Computed values

| Compound | Symmetry | Functional | Result |
|---|---|---|---|
| Ba2Ag2Te3 | C2/m, No. 12 | r2SCAN+rVV10 | electron effective mass m* 0.47 m_e |
| Sc6MgCo2 | Immm, No. 71 | DFT-r2SCAN | DOS at the Fermi level 1.14 per eV per atom |
| TcOCl2 | Immm, No. 71 | DFT-HSE06 | maximum magnitude of the atomic-sphere moment μ(Tc) 0.47 μ_B |
| Li11RhGa4 | P-43m | DFT-r2SCAN | mass density 3.11 g/cm^3; cohesion energy 2.43 eV/atom; electronic density of states at the Fermi level N(EF) 0.405 per eV per atom |